compound & space group & system & functional & remark & result \\
\hline
Cu3As2O8 & P-1, #2 & neutral V_O defect, site 2i at 0.14 0.66 0.64, O-rich & DFT-r2SCAN & - & formation energy before geometry optimization 2.64 eV; total magnetic moment change ΔM 0.0 Bohr magnetons \\
La21Mn8C12Bi7 & Fm-3m, #225 & neutral V_Mn defect, Mn-rich & DFT-r2SCAN & - & formation energy before geometry optimization 3.01 eV; total magnetic moment change ΔM 3.3 Bohr magnetons \\
MgScLa2O & P4/mmm, #123 & neutral V_Sc defect, Sc-rich & DFT-r2SCAN & - & formation energy before geometry optimization 2.03 eV; total magnetic moment change ΔM 0.0 Bohr magnetons \\
CuBSeS & Cc, #9 & neutral V_Cu defect, Cu-rich & DFT-r2SCAN & - & formation energy before geometry optimization 0.26 eV \\
KRbS & Pnma, #62 & neutral V_Rb defect, Rb-rich & r2SCAN+rVV10 & - & formation energy before geometry optimization 3.42 eV \\
Pd4Ni & I4/mmm, #139 & neutral V_Ni defect, Ni-rich & DFT-r2SCAN & - & formation energy before geometry optimization 1.17 eV; total magnetic moment change ΔM -0.7 Bohr magnetons \\
Ga8Rh3Y3 & Immm, #71 & neutral V_Rh defect, site 2d at 0.5 0 0.5, Rh-rich & DFT-r2SCAN & - & formation energy before geometry optimization 1.78 eV; total magnetic moment change ΔM 0.0 Bohr magnetons \\
Ir3U3Sb4 & I-43d, #220 & neutral V_Ir defect, Ir-rich & DFT-r2SCAN & Another defect let the crystal relax to a form that is 4 meV per atom lower, so the crystal may be unstable, though in a metal so small a gain may come from the sampling of k-points & formation energy before geometry optimization 1.05 eV \\